First-principles data

DFT (r2SCAN) predicts that BaLa2ZnO5 (space group I4/mcm) has a cell volume V of 552.6 Å³, a number of formula units Z of 4 and a volume per atom of 15.35 Å³. DFT-PBEsol gives monoclinic CdZn3SSe3 (space group Cm, No. 8) a cell volume V (16 atoms) of 365.3 Å³. r2SCAN+rVV10 gives orthorhombic MgBe4Se2S3 (space group Cmc2_1, No. 36) a unit cell volume of 676.8 Å³, a number of atoms in the cell of 40 and a volume per atom of 16.92 Å³. DFT (r2SCAN) gives monoclinic K3Cr4O12(PO4) (space group Cc, No. 9) a unit cell volume of 1561 Å³ and a number of atoms in the cell of 96. DFT (r2SCAN) gives orthorhombic In3Ga2As3Sb2 (space group Imm2, No. 44) a unit-cell volume of 573.1 Å³, a number of atoms in the cell of 20 and a volume per atom of 28.65 Å³. DFT-PBEsol gives PtPd3P (space group C2/m) a volume of the unit cell (20 atoms) of 295.6 Å³ and a volume per atom of 14.78 Å³. PBEsol+D3(BJ) predicts that trigonal CsLi5Bi2 (space group P3m1, No. 156) has a cell volume of 206.3 Å³, a number of formula units Z of 1 and a volume per atom of 25.79 Å³. PBE+U+D3(BJ) gives WMoS4 (space group P-6m2) a cell volume (6 atoms) of 104.2 Å³. DFT (r2SCAN) gives tetragonal Ag6InAl (space group P4/mmm, No. 123) a volume of the conventional unit cell (8 atoms) of 139.9 Å³ and a volume per atom of 17.49 Å³. MACE-MPA-0+D3(BJ) (machine-learned potential) gives HfZrBr8 (space group P2) a volume of the unit cell of 319.9 Å³ and a number of formula units Z of 1. DFT-PBEsol predicts that tetragonal Pd4Cu3Sn (space group I4/mmm, No. 139) has a unit-cell volume (16 atoms) of 225.0 Å³. r2SCAN+rVV10 predicts that trigonal CsNi3Ge3 (space group P-3m1, No. 164) has a conventional cell volume of 337.3 Å³ and a number of atoms in the cell of 14. hybrid DFT (HSE06) predicts that orthorhombic SrCo2Ge2 (space group Fmmm, No. 69) has a volume of the conventional unit cell (Z = 4) of 344.9 Å³. r2SCAN+D3(BJ) gives cubic Zn6HfO8 (space group Fm-3m, No. 225) a unit cell volume of 633.7 Å³, a number of atoms in the cell of 60 and a volume per atom of 10.56 Å³. vdW-DF3-opt2 gives triclinic Hf2TeSeS8 (space group P-1, No. 2) a unit-cell volume (12 atoms) of 270.2 Å³ and a volume per atom of 22.52 Å³. PET-OMAD-S (machine-learned potential) gives tetragonal Sc4InN5 (space group I4/m, No. 87) a cell volume V of 228.4 Å³, a number of formula units Z of 2 and a volume per atom of 11.42 Å³. DFT (r2SCAN) predicts that rhombohedral Hf3ZrC2N2 (space group R3m, No. 160) has a unit cell volume (hexagonal axes) of 292.5 Å³ and a number of formula units Z of 3. revPBE predicts that cubic CdMgAuSn (space group F-43m, No. 216) has a unit-cell volume (Z = 4) of 360.7 Å³. r2SCAN+rVV10 predicts that monoclinic PdGa2Se4 (space group C2/m, No. 12) has a volume of the unit cell of 318.8 Å³ and a number of formula units Z of 2. DFT-PBEsol gives triclinic YBiHf2O8 (space group P-1, No. 2) a unit cell volume (Z = 2) of 304.1 Å³. DFT (r2SCAN) predicts that In3GeO6 (space group R-3) has a conventional cell volume (hexagonal axes) of 755.4 Å³ and a number of atoms in the cell of 60. optB86b-vdW gives YC (space group C2/m) a volume of the unit cell (Z = 8) of 284.5 Å³ and a volume per atom of 17.78 Å³. DFT-PBE predicts that Sr2RuSnO6 (space group I4/m) has a unit cell volume of 264.0 Å³, a number of atoms in the cell of 20 and a volume per atom of 13.20 Å³. DFT (r2SCAN) gives orthorhombic Nb6Pd3Au (space group Amm2, No. 38) a unit cell volume of 340.3 Å³ and a number of atoms in the cell of 20. DFT-PBEsol predicts that Li2MgIn (space group Fm-3m) has a cell volume V (16 atoms) of 292.0 Å³. DFT-PBEsol predicts that orthorhombic LaYV2O6 (space group Pmn2_1, No. 31) has a unit-cell volume of 227.8 Å³ and a number of formula units Z of 2. DFT-PBEsol predicts that trigonal ZnNbF6 (space group P312, No. 149) has a volume of the conventional unit cell (Z = 1) of 103.0 Å³. DFT (LDA) predicts that cubic Ru3Ga (space group Pm-3m, No. 221) has a cell volume V (Z = 1) of 53.11 Å³. DFT (r2SCAN) gives tetragonal Mg3Pt2Ag (space group P4/mmm, No. 123) a unit cell volume of 97.97 Å³ and a number of atoms in the cell of 6. DFT (r2SCAN) predicts that tetragonal Pd4Zn2GaSn (space group P4/mmm, No. 123) has a cell volume V (8 atoms) of 120.5 Å³. DFT-PBEsol gives triclinic TiW7O16 (space group P1, No. 1) a cell volume (24 atoms) of 239.1 Å³. DFT (r2SCAN) gives orthorhombic YNi4Ga (space group Cmmm, No. 65) a unit cell volume of 165.3 Å³, a number of formula units Z of 2 and a volume per atom of 13.78 Å³.